Computed values

Task: estimate the r2SCAN+U result for Cu2Mg3O5 (C2/m).
Answer: shear modulus 94 GPa and Young's modulus 232 GPa

Q: What does r2SCAN meta-GGA give for K2TlGaO4 (I-4)?
A: The volume is 17 Å³/atom.

Q: What does r2SCAN meta-GGA give for Ca8Cu2In (C2/m) (remark: elastically unstable)?
A: The elastic constant (C11) is 48.8 GPa, the elastic constant (C12) is 17.1 GPa, the elastic constant (C13) is 16.1 GPa, the elastic constant (C22) is 51.3 GPa, the elastic constant (C23) is 12.6 GPa and the elastic constant (C33) is 41.1 GPa.

Task: estimate the r2SCAN meta-GGA result for La2Cu3Al5 (P4mm).
Answer: bulk modulus 88 GPa

Q: What does r2SCAN meta-GGA give for CaPt4B (P6/mmm)?
A: The plasma frequency is 4.49 eV, the rms Fermi velocity is 5.40 ×10⁵ m/s, the resistivity times mean free path is 13.9 ×10⁻¹⁶ Ω m², the lowest plasma frequency is 3.98 eV, the highest plasma frequency is 5.37 eV and the resistivity times mean free path along best axis is 10.2 ×10⁻¹⁶ Ω m².

Q: What does r2SCAN meta-GGA give for Ce3ReN6 (Cmc2_1)?
A: The field gradient Vzz (Re) is -28.2 ×10²¹ V/m², the field gradient's asymmetry (Re) is 0.17, the quadrupole coupling size (Re) is 1324 MHz and the highest NQR line (Re) is 395 MHz.

Q: What does r2SCAN meta-GGA give for RhPdZnAl (P4mm) (pressurized to 12 GPa)?
A: The lattice constant a is 2.966 Å, the lattice constant c is 5.840 Å, the density is 9.754 g/cm³, the mean distance to the nearest neighbour is 2.536 Å, the shortest distance from Zn to its first shell of neighbours is 2.562 Å and the longest distance from Zn to its first shell of neighbours is 2.999 Å.

Q: What does r2SCAN+rVV10 give for amorphous Ge25Sb15Se60 (remark: a learned potential made the glass)?
A: The harmonic heat capacity (500 K) is 0.292 J/(g K) and the harmonic heat capacity (600 K) is 0.294 J/(g K).

Task: estimate the r2SCAN meta-GGA result for Ag2Au4Zn (Cmmm).
Answer: states at Fermi level with spin-orbit coupling 0.27 per eV per atom

Task: estimate the r2SCAN meta-GGA result for VFeGe (C2/m).
Answer: mean Bader charge (V) 0.86 e, mean Bader charge (Fe) -0.11 e and mean Bader charge (Ge) -0.76 e

Task: estimate the r2SCAN meta-GGA result for Al2TiO5 (Cmc2_1) (absolute temperature 300 K).
Answer: frequency below which heat is carried in 100 nm grains (50%) 124 cm-1 and frequency below which heat is carried in 100 nm grains (90%) 423 cm-1

Task: estimate the HSE06 hybrid DFT result for Ta3Zr5 (P4/mmm) (remark: doubtful: it relaxed to a cell whose proportions differ from the given one's by over 8%).
Answer: volume 21 Å³/atom